First-principles data

When AgAuAl [Cmcm] is calculated with r2SCAN, the electrons per atom (filled shells, Ag 4d) is 9.8, the band centre from the Fermi level (filled shells, Ag 4d) is -5.30 eV, the electrons per atom (filled shells, Au 5d) is 9.6, the band centre from the Fermi level (filled shells, Au 5d) is -5.60 eV, the electrons per atom (filled shells, Al 3p) is 2.5 and the band centre from the Fermi level (filled shells, Al 3p) is -4.59 eV.

When Cu₆I₅Cl [P3m1] is calculated with r2SCAN+rVV10, the electrons per atom (filled shells, Cu 3d) is 9.9, the band centre from the valence band top (filled shells, Cu 3d) is -1.80 eV, the electrons per atom (filled shells, I 5p) is 5.4, the band centre from the valence band top (filled shells, I 5p) is -3.59 eV, the electrons per atom (filled shells, Cl 3p) is 5.6 and the band centre from the valence band top (filled shells, Cl 3p) is -5.01 eV.